formula & space group & functional & result \\
\hline
monoclinic EuPtBr$_{6}$ & C2/c, #15 & r2SCAN+rVV10 & energy above the hull (EAH) 0.0 meV per atom; crystal binding energy relative to isolated atoms 3.29 eV per atom; DOS at the Fermi level 0.59 per eV per atom; unenhanced Sommerfeld coefficient γ 11.04 mJ/(mol K²); calculated density 6.02 g/cm3; E$_{form}$ (SOC) -1.108 eV per atom \\
orthorhombic Eu$_{5}$V$_{3}$O$_{7}$S$_{6}$ & Pmmn, #59 & r2SCAN & energy above the hull (EAH) 20 meV per atom; crystal binding energy relative to isolated atoms 5.44 eV per atom; DOS at the Fermi level 0.89 per eV per atom; unenhanced Sommerfeld coefficient γ 43.9 mJ/(mol K²); calculated density 6.11 g/cm3 \\
monoclinic HfNbNiSi$_{2}$ & C2/m, #12 & r2SCAN & energy above the hull (EAH) 31 meV per atom; crystal binding energy relative to isolated atoms 6.17 eV per atom; DOS at the Fermi level 0.44 per eV per atom; unenhanced Sommerfeld coefficient γ 5.15 mJ/(mol K²); calculated density 8.67 g/cm3; E$_{form}$ (SOC) -0.817 eV per atom \\
MgRh2Al2 & P4/mbm & r2SCAN & energy above the hull (EAH) 76 meV per atom; crystal binding energy relative to isolated atoms 4.81 eV per atom; DOS at the Fermi level 0.28 per eV per atom; unenhanced Sommerfeld coefficient γ 3.30 mJ/(mol K²); calculated density 6.34 g/cm3 \\
cubic La$_{12}$Ni$_{6}$Te & Im$\bar{3}$, #204 & r2SCAN & energy above the hull (EAH) 25 meV per atom; crystal binding energy relative to isolated atoms 4.43 eV per atom; DOS at the Fermi level 1.25 per eV per atom; unenhanced Sommerfeld coefficient γ 55.9 mJ/(mol K²); calculated density 6.56 g/cm3; E$_{form}$ (SOC) -0.363 eV per atom \\
cubic ScAgAuGa & F$\bar{4}$3m, #216 & r2SCAN & energy above the hull (EAH) 121 meV per atom; crystal binding energy relative to isolated atoms 3.77 eV per atom; DOS at the Fermi level 0.34 per eV per atom; unenhanced Sommerfeld coefficient γ 3.20 mJ/(mol K²); calculated density 9.93 g/cm3; E$_{form}$ (SOC) -0.496 eV per atom \\
tetragonal Ba$_{2}$Au$_{3}$InGe$_{4}$ & P$\bar{4}$m2, #115 & r2SCAN & energy above the hull (EAH) 17 meV per atom; crystal binding energy relative to isolated atoms 3.75 eV per atom; DOS at the Fermi level 0.33 per eV per atom; unenhanced Sommerfeld coefficient γ 7.8 mJ/(mol K²); calculated density 9.03 g/cm3; E$_{form}$ (SOC) -0.540 eV per atom \\
tetragonal CuAgSb & I4/mmm, #139 & r2SCAN & energy above the hull (EAH) 74 meV per atom; crystal binding energy relative to isolated atoms 3.03 eV per atom; DOS at the Fermi level 0.36 per eV per atom; unenhanced Sommerfeld coefficient γ 2.58 mJ/(mol K²); calculated density 8.60 g/cm3; E$_{form}$ (SOC) 0.076 eV per atom \\
hexagonal AgGa & P$\bar{6}$m2, #187 & r2SCAN & energy above the hull (EAH) 50 meV per atom; crystal binding energy relative to isolated atoms 2.81 eV per atom; DOS at the Fermi level 0.25 per eV per atom; unenhanced Sommerfeld coefficient γ 1.18 mJ/(mol K²); calculated density 8.69 g/cm3 \\
monoclinic Ni$_{3}$Co$_{2}$Se$_{8}$ & C2/m, #12 & r2SCAN & energy above the hull (EAH) 26 meV per atom; crystal binding energy relative to isolated atoms 3.69 eV per atom; DOS at the Fermi level 0.43 per eV per atom; unenhanced Sommerfeld coefficient γ 13.1 mJ/(mol K²); calculated density 6.67 g/cm3 \\
CsTl2Bi & Pmmn & r2SCAN+rVV10 & energy above the hull (EAH) 34 meV per atom; crystal binding energy relative to isolated atoms 2.28 eV per atom; DOS at the Fermi level 0.07 per eV per atom; unenhanced Sommerfeld coefficient γ 0.64 mJ/(mol K²); calculated density 7.97 g/cm3; E$_{form}$ (SOC) -0.288 eV per atom \\
tetragonal La$_{12}$AgIn$_{3}$ & P4/mmm, #123 & r2SCAN & energy above the hull (EAH) 38 meV per atom; crystal binding energy relative to isolated atoms 3.87 eV per atom; DOS at the Fermi level 1.16 per eV per atom; unenhanced Sommerfeld coefficient γ 43.8 mJ/(mol K²); calculated density 6.80 g/cm3 \\
hexagonal Zr$_{4}$BiAs$_{2}$P & P$\bar{6}$m2, #187 & r2SCAN & energy above the hull (EAH) 73 meV per atom; crystal binding energy relative to isolated atoms 5.43 eV per atom; DOS at the Fermi level 0.26 per eV per atom; unenhanced Sommerfeld coefficient γ 4.96 mJ/(mol K²); calculated density 7.33 g/cm3; E$_{form}$ (SOC) -1.155 eV per atom \\
tetragonal Ti$_{2}$Pd$_{2}$In & P4/mbm, #127 & r2SCAN & energy above the hull (EAH) 7 meV per atom; crystal binding energy relative to isolated atoms 4.53 eV per atom; DOS at the Fermi level 0.75 per eV per atom; unenhanced Sommerfeld coefficient γ 8.80 mJ/(mol K²); calculated density 8.30 g/cm3 \\
Y5Co2Te2 & Cmcm & r2SCAN+rVV10 & energy above the hull (EAH) 0.0 meV per atom; crystal binding energy relative to isolated atoms 4.87 eV per atom; DOS at the Fermi level 0.65 per eV per atom; unenhanced Sommerfeld coefficient γ 13.86 mJ/(mol K²); calculated density 6.06 g/cm3; E$_{form}$ (SOC) -0.785 eV per atom \\
orthorhombic Y$_{2}$Fe$_{3}$Ga$_{9}$ & Cmcm, #63 & r2SCAN & energy above the hull (EAH) 50 meV per atom; crystal binding energy relative to isolated atoms 3.76 eV per atom; DOS at the Fermi level 0.38 per eV per atom; unenhanced Sommerfeld coefficient γ 12.6 mJ/(mol K²); calculated density 7.13 g/cm3 \\
rhombohedral PtRhTe$_{3}$ & R$\bar{3}$m, #166 & r2SCAN+rVV10 & energy above the hull (EAH) 30 meV per atom; crystal binding energy relative to isolated atoms 4.30 eV per atom; DOS at the Fermi level 0.51 per eV per atom; unenhanced Sommerfeld coefficient γ 6.05 mJ/(mol K²); calculated density 9.60 g/cm3; E$_{form}$ (SOC) -0.399 eV per atom \\
orthorhombic Zr$_{2}$Al$_{5}$Si & Pbam, #55 & r2SCAN & energy above the hull (EAH) 93 meV per atom; crystal binding energy relative to isolated atoms 4.68 eV per atom; DOS at the Fermi level 0.51 per eV per atom; unenhanced Sommerfeld coefficient γ 9.52 mJ/(mol K²); calculated density 4.27 g/cm3 \\
orthorhombic Rh$_{6}$Ga$_{5}$ & Immm, #71 & r2SCAN & energy above the hull (EAH) 8 meV per atom; crystal binding energy relative to isolated atoms 4.91 eV per atom; DOS at the Fermi level 0.29 per eV per atom; unenhanced Sommerfeld coefficient γ 7.6 mJ/(mol K²); calculated density 10.31 g/cm3 \\
triclinic RhPt$_{4}$Cu$_{5}$ & P$\bar{1}$, #2 & r2SCAN & energy above the hull (EAH) 42 meV per atom; crystal binding energy relative to isolated atoms 4.88 eV per atom; DOS at the Fermi level 0.62 per eV per atom; unenhanced Sommerfeld coefficient γ 14.6 mJ/(mol K²); calculated density 14.89 g/cm3; E$_{form}$ (SOC) -0.109 eV per atom \\
Y3AgIn2 & P-3m1 & r2SCAN & energy above the hull (EAH) 13 meV per atom; crystal binding energy relative to isolated atoms 3.86 eV per atom; DOS at the Fermi level 0.62 per eV per atom; unenhanced Sommerfeld coefficient γ 8.82 mJ/(mol K²); calculated density 6.48 g/cm3 \\
CeCu3Mn4O12 & Im-3 & r2SCAN+U & energy above the hull (EAH) 0.0 meV per atom; DOS at the Fermi level 0.21 per eV per atom; unenhanced Sommerfeld coefficient γ 9.8 mJ/(mol K²); calculated density 6.28 g/cm3 \\
rhombohedral Tl$_{3}$MnSc$_{3}$S$_{8}$ & R$\bar{3}$m, #166 & r2SCAN & energy above the hull (EAH) 42 meV per atom; crystal binding energy relative to isolated atoms 4.40 eV per atom; DOS at the Fermi level 0.03 per eV per atom; unenhanced Sommerfeld coefficient γ 0.9 mJ/(mol K²); calculated density 4.91 g/cm3; E$_{form}$ (SOC) -1.358 eV per atom \\
MnAl10 & Fd-3m & r2SCAN & energy above the hull (EAH) 59 meV per atom; crystal binding energy relative to isolated atoms 3.58 eV per atom; DOS at the Fermi level 0.32 per eV per atom; unenhanced Sommerfeld coefficient γ 8.2 mJ/(mol K²); calculated density 2.97 g/cm3 \\
tetragonal YTiRh$_{2}$ & P4/mmm, #123 & r2SCAN & energy above the hull (EAH) 41 meV per atom; crystal binding energy relative to isolated atoms 5.72 eV per atom; DOS at the Fermi level 0.70 per eV per atom; unenhanced Sommerfeld coefficient γ 6.60 mJ/(mol K²); calculated density 8.25 g/cm3 \\
orthorhombic La$_{6}$CuZn$_{5}$ & Immm, #71 & r2SCAN & energy above the hull (EAH) 12 meV per atom; crystal binding energy relative to isolated atoms 3.19 eV per atom; DOS at the Fermi level 0.92 per eV per atom; unenhanced Sommerfeld coefficient γ 26.2 mJ/(mol K²); calculated density 6.49 g/cm3 \\
tetragonal Pd$_{3}$CuIn$_{2}$ & P4/mmm, #123 & r2SCAN & energy above the hull (EAH) 50 meV per atom; crystal binding energy relative to isolated atoms 3.94 eV per atom; DOS at the Fermi level 0.36 per eV per atom; unenhanced Sommerfeld coefficient γ 5.04 mJ/(mol K²); calculated density 10.6 g/cm3 \\
monoclinic Mg$_{7}$In$_{5}$ & C2/m, #12 & r2SCAN & energy above the hull (EAH) 46 meV per atom; crystal binding energy relative to isolated atoms 2.08 eV per atom; DOS at the Fermi level 0.38 per eV per atom; unenhanced Sommerfeld coefficient γ 10.8 mJ/(mol K²); calculated density 4.46 g/cm3 \\
orthorhombic TiCrP & Pnma, #62 & r2SCAN & energy above the hull (EAH) 0.0 meV per atom; crystal binding energy relative to isolated atoms 4.80 eV per atom; DOS at the Fermi level 0.27 per eV per atom; unenhanced Sommerfeld coefficient γ 1.92 mJ/(mol K²); calculated density 5.42 g/cm3 \\
cubic ScHfFe$_{2}$ & Fm$\bar{3}$m, #225 & r2SCAN & energy above the hull (EAH) 214 meV per atom; crystal binding energy relative to isolated atoms 4.91 eV per atom; DOS at the Fermi level 1.15 per eV per atom; unenhanced Sommerfeld coefficient γ 10.84 mJ/(mol K²); calculated density 8.72 g/cm3; E$_{form}$ (SOC) 0.015 eV per atom \\
orthorhombic CaPtZn$_{2}$ & Cmcm, #63 & r2SCAN & energy above the hull (EAH) 26 meV per atom; crystal binding energy relative to isolated atoms 3.33 eV per atom; DOS at the Fermi level 0.50 per eV per atom; unenhanced Sommerfeld coefficient γ 4.68 mJ/(mol K²); calculated density 8.05 g/cm3; E$_{form}$ (SOC) -0.637 eV per atom \\
orthorhombic Y$_{2}$Ir$_{5}$Zn$_{5}$ & Pmmm, #47 & r2SCAN & energy above the hull (EAH) 76 meV per atom; crystal binding energy relative to isolated atoms 4.77 eV per atom; DOS at the Fermi level 0.54 per eV per atom; unenhanced Sommerfeld coefficient γ 15.1 mJ/(mol K²); calculated density 12.2 g/cm3; E$_{form}$ (SOC) -0.505 eV per atom \\